First-principles data

crystal  space group  method  result
Cs3Ti2Cl9  P63/mmc  r²SCAN+U+rVV10 shifted to the HSE06 gap  calculated blueshift of the absorption onset from the bandgap 0.02 eV; direct absorption onset at α = 10 μm⁻¹ 4.62 eV; optical absorption coefficient for vertical transitions at a wavelength of 589 nm 0.00 per μm; limiting efficiency of a 0.5-micrometre-thick solar cell based on the direct absorption spectrum 2.5 %
PdAg3Br7  Cm  r²SCAN+rVV10 shifted to the HSE06 gap  calculated blueshift of the absorption onset from the bandgap 0.31 eV; direct absorption onset at α = 10 μm⁻¹ 1.36 eV; optical absorption coefficient for vertical transitions at a wavelength of 589 nm 29 per μm; limiting efficiency of a 0.5-micrometre-thick solar cell based on the direct absorption spectrum 20.9 %
PuRbI4  C2/m  r²SCAN+rVV10 shifted to the HSE06 gap  calculated blueshift of the absorption onset from the bandgap 0.72 eV; direct absorption onset at α = 10 μm⁻¹ 4.91 eV; optical absorption coefficient for vertical transitions at a wavelength of 589 nm 0.00 per μm; limiting efficiency of a 0.5-micrometre-thick solar cell based on the direct absorption spectrum 2.8 %
Mn2CuTl3Cl9  C2/m  r²SCAN+U shifted to the HSE06 gap  calculated blueshift of the absorption onset from the bandgap 0.00 eV; direct absorption onset at α = 10 μm⁻¹ 2.09 eV; optical absorption coefficient for vertical transitions at a wavelength of 589 nm 12 per μm; limiting efficiency of a 0.5-micrometre-thick solar cell based on the direct absorption spectrum 31.4 %
CdCu2I3Br  Cm  r²SCAN+rVV10 shifted to the HSE06 gap  calculated blueshift of the absorption onset from the bandgap 0.06 eV; direct absorption onset at α = 10 μm⁻¹ 3.56 eV; optical absorption coefficient for vertical transitions at a wavelength of 589 nm 0.00 per μm; limiting efficiency of a 0.5-micrometre-thick solar cell based on the direct absorption spectrum 12.9 %
FrAm(PO4)2  C2/m  r²SCAN shifted to the HSE06 gap  calculated blueshift of the absorption onset from the bandgap 0.16 eV; direct absorption onset at α = 10 μm⁻¹ 1.69 eV; optical absorption coefficient for vertical transitions at a wavelength of 589 nm 24 per μm; limiting efficiency of a 0.5-micrometre-thick solar cell based on the direct absorption spectrum 27.5 %
Ba4SrSn5O15  R-3m  r²SCAN shifted to the HSE06 gap  calculated blueshift of the absorption onset from the bandgap 0.56 eV; direct absorption onset at α = 10 μm⁻¹ 5.46 eV; optical absorption coefficient for vertical transitions at a wavelength of 589 nm 0.00 per μm; limiting efficiency of a 0.5-micrometre-thick solar cell based on the direct absorption spectrum 2.4 %
Hf3N4  Pnma  r²SCAN shifted to the HSE06 gap  calculated blueshift of the absorption onset from the bandgap 0.46 eV; direct absorption onset at α = 10 μm⁻¹ 3.43 eV; optical absorption coefficient for vertical transitions at a wavelength of 589 nm 0.11 per μm; limiting efficiency of a 0.5-micrometre-thick solar cell based on the direct absorption spectrum 12.7 %
K3Ag3P2  R-3m  r²SCAN+rVV10 shifted to the HSE06 gap  calculated blueshift of the absorption onset from the bandgap 0.02 eV; direct absorption onset at α = 10 μm⁻¹ 2.25 eV; optical absorption coefficient for vertical transitions at a wavelength of 589 nm 6.9 per μm; limiting efficiency of a 0.5-micrometre-thick solar cell based on the direct absorption spectrum 27.8 %
PdTl2F5  P4/mmm  r²SCAN shifted to the HSE06 gap  calculated blueshift of the absorption onset from the bandgap 0.30 eV; direct absorption onset at α = 10 μm⁻¹ 3.01 eV; optical absorption coefficient for vertical transitions at a wavelength of 589 nm 0.00 per μm; limiting efficiency of a 0.5-micrometre-thick solar cell based on the direct absorption spectrum 4.0 %
CrSr6N5  P6_3/mcm  r²SCAN shifted to the HSE06 gap  calculated blueshift of the absorption onset from the bandgap 0.06 eV; direct absorption onset at α = 10 μm⁻¹ 2.13 eV; limiting efficiency of a 0.5-micrometre-thick solar cell based on the direct absorption spectrum 30.4 %
PdCs2I3Br  Amm2  r²SCAN+rVV10 shifted to the HSE06 gap  calculated blueshift of the absorption onset from the bandgap 0.82 eV; direct absorption onset at α = 10 μm⁻¹ 2.98 eV; optical absorption coefficient for vertical transitions at a wavelength of 589 nm 0.00 per μm; limiting efficiency of a 0.5-micrometre-thick solar cell based on the direct absorption spectrum 5.5 %
Ba2US6  P42/nmc  r²SCAN+rVV10 shifted to the HSE06 gap  calculated blueshift of the absorption onset from the bandgap 0.24 eV; direct absorption onset at α = 10 μm⁻¹ 2.48 eV; optical absorption coefficient for vertical transitions at a wavelength of 589 nm 1.0 per μm; limiting efficiency of a 0.5-micrometre-thick solar cell based on the direct absorption spectrum 16.9 %
C32H16Cl2GeN8  P-1  r²SCAN+rVV10 shifted to the HSE06 gap  calculated blueshift of the absorption onset from the bandgap 0.03 eV; direct absorption onset at α = 10 μm⁻¹ 1.38 eV; optical absorption coefficient for vertical transitions at a wavelength of 589 nm 0.00 per μm
CeIBr3  C2/m  r²SCAN+rVV10 shifted to the HSE06 gap  calculated blueshift of the absorption onset from the bandgap 0.01 eV; direct absorption onset at α = 10 μm⁻¹ 1.74 eV; optical absorption coefficient for vertical transitions at a wavelength of 589 nm 30 per μm; limiting efficiency of a 0.5-micrometre-thick solar cell based on the direct absorption spectrum 29.3 %
CeCoP2O8  C2/m  r²SCAN+U shifted to the HSE06 gap  calculated blueshift of the absorption onset from the bandgap 0.10 eV; direct absorption onset at α = 10 μm⁻¹ 1.93 eV; optical absorption coefficient for vertical transitions at a wavelength of 589 nm 13 per μm; limiting efficiency of a 0.5-micrometre-thick solar cell based on the direct absorption spectrum 27.7 %